Calculated properties

crystal & symmetry & method & remark & result \\
\hline
NiCu$_{3}$ & Cmmm, No. 65 & EAM (force field) & - & cell volume 92.84 Å³; number of formula units Z 2 \\
Hg$_{9}$Te & P2$_{1}$, No. 4 & DFT (PBEsol) & - & unit-cell volume 516.8 Å³; number of formula units Z 2 \\
LaRu$_{2}$Cd$_{2}$B & P4/mmm, No. 123 & PET-MAD-S 1.6 (machine-learned potential) & - & volume of the conventional unit cell (6 atoms) 109.1 Å³; volume per atom 18.19 Å³ \\
BaPtF$_{5}$ & P-1, No. 2 & DFT (r2SCAN) & - & cell volume 221.2 Å³; number of atoms in the cell 14 \\
rock salt chromium monocarbide & - & optB88-vdW & - & cell volume V (8 atoms) 69.76 Å³ \\
Ti2MoAl3 & P2/m & hybrid DFT (HSE06) & - & unit-cell volume (6 atoms) 93.21 Å³ \\
Hg2Be2SeTe3 & P3m1 & DFT (r2SCAN) & - & unit cell volume (8 atoms) 219.4 Å³ \\
chalcopyrite magnesium germanium phosphide & - & SevenNet-l3i5 (machine-learned potential) & - & unit cell volume 361.3 Å³; number of formula units Z 4 \\
La2Au2S5O & P1 & optB88-vdW & - & unit cell volume 228.8 Å³; number of formula units Z 1 \\
CoPtNi$_{2}$Si$_{4}$ & Pm, No. 6 & DFT (PBE) & - & volume of the unit cell (Z = 1) 103.2 Å³; volume per atom 12.91 Å³ \\
La2AgAs2O & C2/m & SevenNet-0 (machine-learned potential) & doubtful: it relaxed to a cell whose proportions differ from the given one's by over 8% & volume of the unit cell 556.2 Å³; number of formula units Z 4 \\
ScGeSi & Cmcm & DFT (r2SCAN) & - & unit cell volume (12 atoms) 212.2 Å³ \\